Calculated properties

| Compound | Space group | Method | Largest lasting moment of a d shell in the paramagnet [μB] | Largest instantaneous moment of a d shell [μB] | Mass enhancement of the quasiparticles |
|---|---|---|---|---|---|
| NbRh7 | #225 | PBEsol+DMFT | 0.130 | 1.701 | 1.191 |